Compound  Symmetry  Method  E_f [eV/atom]  measured
CaH2  Fm-3m  r2SCAN+rVV10  -0.66  CaH2 (orthorhombic, C29 type, Pnma): formation enthalpy = -45.1 kcal/mol, or -0.652 eV/atom